Calculated properties

Within r²SCAN+U, TiV2MoO10 (P21, No. 4) is found to have a calculated band gap once filled with Li of 1.28 eV.